r2SCAN+rVV10 run on IrVTe4 in Pmn21, orthorhombic finished: energy above the ground-state hull = 49 meV/atom, E_coh per atom = 4.15 eV atom⁻¹, electronic DOS g(EF) = 0.30 per eV per atom, band value of the electronic specific heat coefficient = 4.20 mJ/(mol K²), mass density = 8.18 g/cm³, ΔHf (incl. SOC) = -0.386 eV atom⁻¹
PBEsol+DMFT run on V6PtMg in Pm-3, cubic finished: γ = 40.176 mJ/(mol K²)